Formula & Symmetry & Theory & Magnetic moment per formula unit [μB] \\
\hline
HgCu$_{2}$SrBa$_{2}$O$_{6}$ & P4/mmm, No. 123 & r2SCAN+U & 0.00 \\
MgSr$_{2}$Ge$_{3}$ & Pnma, No. 62 & r2SCAN & 0.00 \\